- RuGe4 [P3121]: r²SCAN formation energy -0.01 eV/atom
- Zr7Co2Se2 [Imm2]: r²SCAN mean Bader basin volume (Zr) 17.3 Å³, mean Bader basin volume (Co) 22.0 Å³, mean Bader basin volume (Se) 25.2 Å³
- TeCl4 [C2/c]: revPBE (remark: it relaxed far from the starting structure) formation energy -0.61 eV/atom [experimental value: formation enthalpy = -326.4 kJ/mol (298 K)]
- CdHg3S4 [Pmm2]: PET-OMAD-S (machine-learned potential) volume 25.2 Å³/atom
- W2As3S4 [P312]: G0W0 from r2SCAN (with r2SCAN's spin-orbit coupling added) theoretical least direct gap by G0W0 with spin-orbit coupling 1.90 eV, theoretical excess of the least direct gap over the band gap by G0W0 with spin-orbit coupling 0.50 eV
- TiSn3O8 [Immm], interstitial O, under the most favorable growth conditions for the defect: r2SCAN with HSE06 band edges (remark: further charges may be stable) formation energy with Fermi level at valence band top (charge 0) 3.33 eV, formation energy with Fermi level at valence band top (charge -1) 6.42 eV, formation energy with Fermi level at valence band top (charge -2) 8.71 eV
- sapphire (Al2O3), complex of a substitutional C impurity at the O site and a substitutional C impurity at the O site: HSE06 (remark: C_O–C_O(-4) may not be converged; a level of C_O–C_O may be missing) metastable transition level above valence band (-3/-4) 5.89 eV, metastable transition level below conduction band (-3/-4) 2.22 eV
- Mg3WN3 [Cmcm]: r²SCAN (remark: may be too low, without LO-TO splitting) highest phonon frequency 812 cm-1